Calculated properties

Calculations on Co2Cu2Ni [P-1] (P-1 order with 50% unlike pairs) with MACE-MPA-0 (machine-learned potential) yield a relative energy E_rel (reference: C2/m ordering) of -13.52 meV atom⁻¹.